Task: estimate the r2SCAN+rVV10 result for LaBiSnS5 (space group P21/m, #11).
Answer: density ρ 5.53 g/cc, signed distance to the hull of all other phases (positive above) 65 meV atom⁻¹ and cohesive energy Ec 4.29 eV per atom

Task: estimate the r2SCAN with HSE06 band edges result for an α-FeSi2 contact on AlGaN2(0001) (remark: this method failed its lab check).
Answer: Ec − EF at the interface 1.70 eV and EF − Ev at the interface 2.48 eV

Task: estimate the r2SCAN+rVV10 result for BaMnSb2 (space group I4/mmm, #139).
Answer: 5p orbital population per Sb atom (occupied states) 4.2 and centroid of the occupied Sb 5p PDOS (EF = 0) -2.35 eV

Q: What does HSE06 hybrid DFT give for Au3F8 (space group P21/c, #14)?
A: The computed band gap is 2.70 eV.

Q: What does r2SCAN meta-GGA give for Mg5ZrIr6 (space group Cmmm, #65)?
A: The volume per atom is 15.2 Å³/atom.

Q: What does r2SCAN meta-GGA give for Cu2CdSiTe4 (space group I-4, #82) (temperature: 300)?
A: The LTC in the direction of easiest heat flow at room temperature from the phonon Boltzmann equation at the r2SCAN level is 3.61 W/(m K), the κL (avg., isotopically pure, 300 K, r2SCAN-BTE) is 3.55 W/(m K), the 4ph scattering rate Γ_4ph normalised by the total rate for heat-carrying modes at room temperature (BTE with r2SCAN force constants) is 13.7 %, the r2SCAN BTE mean free path Λ50 at 50% thermal conductivity accumulation at room temperature is 78.7 nm, the aa component of the lattice thermal conductivity tensor at room temperature (BTE with r2SCAN force constants) is 3.61 W/(m K) and the lattice contribution to the thermal conductivity along b at room temperature (Boltzmann transport, r2SCAN meta-GGA) is 3.61 W/(m K).

Task: estimate the r2SCAN+rVV10 result for AcCuSb2 (space group I4/mmm, #139).
Answer: shear modulus G 26 GPa and Young's modulus E 70 GPa

Task: estimate the WC result for the (010) surface of Sr4Ca3Zn2 (space group C2/m) (8.5 Å film).
Answer: near-Fermi-level density of states (DOS, window half-width ≈ 0.2 eV) 0.914 states/eV per atom